Formula  Symmetry  Method  Result
CBi  P-3  r2SCAN+rVV10  conventional cell volume (72 atoms) 1595 Å³
Ni₃Pt₆AuB  Cmcm, No. 63  DFT (r2SCAN)  volume of the unit cell (Z = 4) 611.2 Å³
TiBe₁₂  I4/mmm, No. 139  PBEsol, at 300 K with vibrations, on the crystal relaxed again in that  unit cell volume (26 atoms) 224.4 Å³; volume per atom 8.630 Å³
Ca₂Pt₃Au₃Al₄  Cmmm, No. 65  PET-OMAD-S (machine-learned potential)  unit-cell volume (Z = 2) 435.7 Å³
CaRhO₃  I4/m, No. 87  hybrid DFT (HSE06)  cell volume V 460.8 Å³; number of atoms in the cell 40
K₄TlVMo₂O₁₂  P3̄, No. 147  DFT (r2SCAN)  volume of the unit cell 721.2 Å³; number of formula units Z 2
tetragonal CsSnBr₃  -  DFT (PBEsol)  conventional cell volume 379.0 Å³; number of formula units Z 2
In₂AlGaSe₆  R3, No. 146  DFT (PBEsol)  conventional cell volume (hexagonal axes, 30 atoms) 693.6 Å³
ThSi2-type YSi₂  -  DFT (PBEsol)  cell volume V (12 atoms) 224.5 Å³
Y₂SbTe₂S  P3̄m1, No. 164  DFT (r2SCAN)  unit cell volume 169.0 Å³; number of formula units Z 1
FeSb₂  Pnnm, No. 58  DFT (PBEsol)  conventional cell volume (6 atoms) 115.7 Å³; volume per atom 19.29 Å³
SmBi3O4Cl4  Pmm2  hybrid DFT (HSE06)  volume of the conventional unit cell (12 atoms) 237.1 Å³
ZnPtF₆  P3̄1c, No. 163  DFT (PBEsol)  unit cell volume 195.8 Å³; number of atoms in the cell 16
Y2Pd3  Cmce  DFT (r2SCAN)  unit cell volume (Z = 4) 413.4 Å³
MgSnF₆  Fm3̄m, No. 225  MS1  unit cell volume (Z = 4) 494.7 Å³; volume per atom 15.46 Å³
WC-type TaC  P-6m2  PET-OMat-S (machine-learned potential)  cell volume V (2 atoms) 23.22 Å³; volume per atom 11.61 Å³